Computed values

[r2SCAN with HSE06 band edges] BiTa₃O₉ in P2₁/m, monoclinic, Bi vacancy (VBi), in the growth that favours it most (remark: By its imaginary polar vibration the perfect crystal would distort at 0 K, and these numbers are for the undistorted form): formation energy (E_F = E_g/2) = 0.61 eV